[r2SCAN] LuGeO3Cl (space group C2/m): enthalpy of formation = -2.57 eV/atom
[r²SCAN+rVV10] C13H15NO3 (space group P-1): E above hull = 177 meV/atom, atomization energy per atom = 4.87 eV/atom, volumetric mass density = 1.41 g cm⁻³
[HSE06] Ag2Ba2OS3 (space group Fmmm): average volume per atom = 24.0 A^3/atom
[r2SCAN] ordered In0.5Ga1.5O3 (space group R-3) (remark: doubtful): lattice thermal conductivity parallel to c (300 K) = 4.787 W/m·K
[r²SCAN+rVV10] C8H6Cd2I4N4 (space group P2_1/c): H 1s orbital occupancy per atom = 0.6, occupied H 1s band center relative to the valence band maximum = -6.59 eV, I 5p orbital occupancy per atom = 5.6, occupied I 5p band center relative to the valence band maximum = -1.06 eV
[r2SCAN] ZrGe2 (zirconium digermanide) (space group Cmcm), (010) surface, terminated by Ge over Zr: work function φ = 4.25 eV
[r2SCAN] Au2Ge7Ni4 (space group C2/m): mean Bader atomic volume of nickel = 12.1 Å3, mean Bader atomic volume of gold = 21.7 Å3, mean Bader atomic volume of germanium = 15.9 Å3
[r2SCAN] BaGaNTa3 (space group P2_1): magnetic moment = 0.00 μB/atom
[r²SCAN+rVV10] TaIrSi (space group Pnma): elastic shear modulus = 143 GPa, tensile modulus = 368 GPa
[r2SCAN] Re3Ba electrode on a-HfO2 (remark: a learned potential made the glass): work function of the metal surface exposed by separating the interface = 2.38 eV, unrelaxed work of adhesion = 1.80 J m-2
[r2SCAN] N3Ti4Zn (space group P6_3/mmc): B0 = 201 GPa
[r²SCAN+rVV10] InV3O9 (space group C2/m): volumetric mass density = 4.49 g cm⁻³, atomization energy per atom = 5.71 eV/atom